formula & symmetry & theory & result \\
\hline
monoclinic Fe1 Rb1 S2 & C2/c, no. 15 & r2SCAN+rVV10 & averaged Rb self-IFC 28 N/m; averaged Fe self-IFC 206 N/m; averaged S self-IFC 121 N/m \\
monoclinic O1 Sc2 Se2 & C2/m, no. 12 & r²SCAN & averaged Sc self-IFC 165 N/m; averaged O self-IFC 186 N/m; averaged Se self-IFC 106 N/m \\
rhombohedral Ba1 Br2 H6 N2 & R$\bar{3}$m, no. 166 & r2SCAN+rVV10 & averaged Ba self-IFC 62 N/m; averaged N self-IFC 768 N/m; averaged H self-IFC 268 N/m; averaged Br self-IFC 40 N/m \\
monoclinic Cu2 Hf1 Se1 Te2 & C2/m, no. 12 & r²SCAN & averaged Cu self-IFC 73 N/m; averaged Hf self-IFC 165 N/m; averaged Te self-IFC 127 N/m; averaged Se self-IFC 124 N/m \\
monoclinic As2 Se3 & C2/m, no. 12 & r2SCAN+rVV10 & averaged As self-IFC 107 N/m; averaged Se self-IFC 93 N/m \\
SnP2O6 & Cc & r²SCAN & averaged Sn self-IFC 140 N/m; averaged P self-IFC 1023 N/m; averaged O self-IFC 377 N/m \\
monoclinic Cu2 Np1 S4 Tl2 & C2/m, no. 12 & r²SCAN & averaged Tl self-IFC 21 N/m; averaged Cu self-IFC 59 N/m; averaged Np self-IFC 191 N/m; averaged S self-IFC 99 N/m \\
orthorhombic C$_{2}$H$_{6}$AlBr$_{3}$Te & Pbcm, no. 57 & r2SCAN+rVV10 & averaged Al self-IFC 203 N/m; averaged C self-IFC 715 N/m; averaged H self-IFC 224 N/m; averaged Te self-IFC 233 N/m; averaged Br self-IFC 75 N/m \\